Computed values

- Na3RhF7 (Cm): DFT (r2SCAN) magnetic moment on the rhodium atom 0.56 μB
- SrCaPI (R3m): PET-OMAD-S (machine-learned potential) lowest zone-center optical phonon frequency (negative if imaginary) 62.77 1/cm, mean κ_lat (T = 300 K) 1.859 W m⁻¹ K⁻¹, κ_lat ⊥ c at 300 K 2.153 W m⁻¹ K⁻¹, c-axis κ_lat at 300 K 1.273 W m⁻¹ K⁻¹, average lattice thermal conductivity of the isotopically pure crystal at 300 K 1.865 W m⁻¹ K⁻¹
- Ag4SbS5 (I4/m): DFT (r2SCAN) lightness (L*) 58, CIELAB a* 7, CIELAB b* (+ yellow, − blue) -5, C* (CIELAB color) 9
- CaMg2Se3 (Immm), at 300 K: DFT (r2SCAN) median mean free path of heat-carrying phonons 14 nm, v_median of heat-carrying phonons 2.7 km s⁻¹, median relaxation time of heat-carrying phonons 5.3 ps